Simulation summary

DFT-r2SCAN gives type-I clathrate Si in Pm-3n a heat capacity at constant volume (50 K) of 2.2 J/(mol K), a heat capacity at constant volume (100 K) of 7.5 J/(mol K), a heat capacity at constant volume (200 K) of 15.9 J/(mol K), a heat capacity at constant volume (298 K) of 20.0 J/(mol K), a heat capacity at constant volume (600 K) of 23.5 J/(mol K) and a heat capacity at constant volume (1000 K) of 24.4 J/(mol K). As measured, Si (diamond cubic, Fd-3m) has a heat capacity of 19 J/(mol K) (298 K). DFT-r2SCAN gives antiperovskite InDy3N a heat capacity at constant volume (50 K) of 49.5 J/(mol K), a heat capacity at constant volume (100 K) of 84.0 J/(mol K), a heat capacity at constant volume (200 K) of 107.5 J/(mol K), a heat capacity at constant volume (298 K) of 115.5 J/(mol K), a heat capacity at constant volume (600 K) of 122.0 J/(mol K) and a heat capacity at constant volume (1000 K) of 124.0 J/(mol K). r²SCAN+rVV10 predicts that C6H14N4 in C2/c has a heat capacity at constant volume (50 K) of 50 J/(mol K), a heat capacity at constant volume (100 K) of 101 J/(mol K), a heat capacity at constant volume (200 K) of 158 J/(mol K), a heat capacity at constant volume (298 K) of 204 J/(mol K), a heat capacity at constant volume (600 K) of 334 J/(mol K) and a heat capacity at constant volume (1000 K) of 439 J/(mol K). r²SCAN+rVV10 gives SnZnSbP in Cc a heat capacity at constant volume (50 K) of 33.2 J/(mol K), a heat capacity at constant volume (100 K) of 62.0 J/(mol K), a heat capacity at constant volume (200 K) of 85.6 J/(mol K), a heat capacity at constant volume (298 K) of 92.8 J/(mol K), a heat capacity at constant volume (600 K) of 98.0 J/(mol K) and a heat capacity at constant volume (1000 K) of 99.2 J/(mol K).